[r2SCAN+rVV10 with HSE06 band edges] Sr2ZnP2 in Ibam, Cr on Zn's site, in the growth that favours it most (remark: further charges may be stable): formation energy with Fermi level at valence band top (charge +2) = -0.57 eV, formation energy with Fermi level at valence band top (charge +1) = -0.20 eV, formation energy with Fermi level at valence band top (charge 0) = 0.45 eV, formation energy with Fermi level at valence band top (charge -1) = 1.47 eV
[r2SCAN+rVV10] AsLa₄NP₂ in #63: mean electron effective mass = 0.33 electron masses
[EAM (force field)] PtTa₇ in #139, uniaxial [100] strain of -1%: lowest optical phonon at the zone centre (negative if imaginary) = 82.26 cm⁻¹
[DFT-r2SCAN] Al₃Au₂NiSc₂Zr in #38: plasma frequency = 3.22 eV, rms Fermi velocity = 3.50 ×10⁵ m/s, resistivity times mean free path = 17.4 ×10⁻¹⁶ Ω m², lowest plasma frequency = 2.29 eV, highest plasma frequency = 4.42 eV, resistivity times mean free path along best axis = 9.22 ×10⁻¹⁶ Ω m²
[r2SCAN+rVV10] Cmce Ga(111) on P-3m1 PdTe2(0001): work of separation = 1.04 J/m², shortest distance across = 2.65 Å, contact potential = -0.415 eV
[evGW@r2SCAN] Cl₂I₄K₂Ti in #12: calculated band gap = 3.8 eV
[DFT-r2SCAN] YBi2O4Cl in P4/mmm, at 600 K: lattice thermal conductivity (a) = 5.0 W/(m K), lattice thermal conductivity (b) = 5.0 W/(m K), lattice thermal conductivity (c) = 0.72 W/(m K)
[r2SCAN+rVV10] a-B₀.₅₆Ca₀.₃₈Al₀.₀₆O₁.₃₁ (remark: a learned potential made the glass; this method failed its lab check; its conductivities tend to be low): Allen-Feldman thermal conductivity (600 K) = 0.860 W/(m K)
[r2SCAN+U] F₆NiZn₂ in #12: elastic constant (C46) = 4.2 GPa
[DFT-r2SCAN] Cs₃NpO₄(OH)₂·3H₂O in #15: field gradient Vzz (Np) = -63.7 ×10²¹ V/m², field gradient's asymmetry (Np) = 0.34
[MEAM (force field)] L12 Cu₃Pt, (001) biaxial strain, ε = -1.2% (remark: without LO-TO splitting): highest zone-center phonon frequency = 207 cm⁻¹
[DFT-HSE06] a-SiLaOxNy (Si:La = 63:37, O:N = 85:15) (remark: a learned potential made the glass): calculated gap with tail states = 4.772 eV